Calculated properties

CsCrBr3 (C2/m) by GGA-PBEsol (remark: other calculations of this phase find no net moment) → total spin moment per formula unit 4.0 μB
CoNiCu4 (Cm) by DFT-LDA (remark: another spin order may be lower) → total spin moment 1.62 μB/formula unit
O'3-NaNiO2 by r2SCAN+U+rVV10 → magnetic moment 0.00 μB/formula unit
Ta3B4As2 (Immm) by r²SCAN → magnetic moment per formula unit 0.00 μB